Computed values

PBEsol gives Cr$_2$MnCaO$_6$ (Amm2) a theoretical energy gap of 0.7 eV.

r2SCAN gives Nb$_2$BaSi$_3$O$_{12}$ (P2$_1$3) a theoretical energy gap of 3.9 eV.

PBEsol gives a (010)-oriented film of Al$_2$GaP$_3$ (about 12 Å thick ({110} on the underlying cubic axes)) a theoretical energy gap of 1.2 eV.

HSE06 predicts that pyrite-type zinc disulfide has a theoretical energy gap of 2.5 eV. Experiment gives it a band gap of 2.7 eV.

PBEsol gives layered LiCoO2 (R-3m) (-1% biaxial strain in the (10-10) plane) (remark: doubtful) a theoretical energy gap of 1.1 eV.

HSE06@PBE gives Tl$_2$Te$_5$ (I4/m) a theoretical energy gap of 0.6 eV.

PBE0@PBE gives Al$_2$InN$_3$ (P$\bar{3}$m1) a theoretical energy gap of 4.6 eV.

HSE06 gives ordered PdTe$_{0.5}$Se$_{1.5}$ (P1) a theoretical energy gap of 0.8 eV.